{"formula": "YTiSb", "sg": "P4/nmm", "xc": "HSE06", "cell volume V (Z = 2) [Å³]": 138.2, "volume per atom [Å³]": 23.04}
{"formula": "CuPt-ordered InGaSb2", "xc": "SevenNet-0 (machine-learned potential)", "unit cell volume (hexagonal axes) [Å³]": 399.3, "number of formula units Z": 3}
{"formula": "RhCu2Al2", "sg": "Cm", "xc": "PBEsol", "volume of the unit cell (Z = 2) [Å³]": 129.0}
{"formula": "ZrAgAu", "sg": "I4mm", "xc": "AM05", "cell volume (Z = 2) [Å³]": 109.1, "volume per atom [Å³]": 18.19}
{"formula": "Ta2V3Ge", "sg": "P63/mmc", "xc": "r2SCAN", "unit cell volume (Z = 2) [Å³]": 178.9, "volume per atom [Å³]": 14.91}
{"formula": "MgHf4In5", "sg": "P4/mmm", "xc": "r2SCAN", "conventional cell volume [Å³]": 215.4, "number of formula units Z": 1}
{"formula": "Y6Si2PTe3", "sg": "C2/m", "xc": "r2SCAN", "unit-cell volume [Å³]": 648.0, "number of atoms in the cell": 24}
{"formula": "Ti2V4C5", "sg": "R-3m", "xc": "r2SCAN", "volume of the unit cell (hexagonal axes, 33 atoms) [Å³]": 325.7}
{"formula": "Rb4SeTe", "sg": "R-3m", "xc": "r²SCAN+D3(BJ)", "unit cell volume (hexagonal axes) [Å³]": 836.6, "number of formula units Z": 3}
{"formula": "MoTiSe4", "sg": "Cmmm", "xc": "PET-MAD-S 1.6 (machine-learned potential)", "unit-cell volume [Å³]": 267.7, "number of atoms in the cell": 12, "volume per atom [Å³]": 22.31}
{"formula": "InGeTe3", "sg": "R-3", "xc": "r²SCAN+rVV10", "unit cell volume (hexagonal axes, Z = 6) [Å³]": 957.6}
{"formula": "SnGe2SiS8", "sg": "P-4", "xc": "PBEsol", "unit cell volume [Å³]": 288.6, "number of formula units Z": 1, "volume per atom [Å³]": 24.05}